Simulation summary

1. cubic ZnFe₄Zr (F4̄3m): PBEsol phonon-limited resistivity at 300 K along the best direction 20.67 μΩ cm, mean spin polarisation of a current that phonons alone scatter 49 %, size of the mean spin polarisation of a current that phonons alone scatter 49 %, largest spin polarisation along any direction of a current that phonons alone scatter 49 %